Simulation summary

We ran r²SCAN on Ca2Zn2Al intermetallic (C2/m, monoclinic) and found that its Vzz at the Al nucleus is 1.38 ×10²¹ V/m², its quadrupole asymmetry parameter for aluminum is 0.92, its size of the Al NMR quadrupolar coupling CQ is 4.88 MHz and its highest Al NQR frequency is 1.31 MHz.